Computed values

LAK run on zinc blende beryllium telluride finished: volume = 23.4 Å³/atom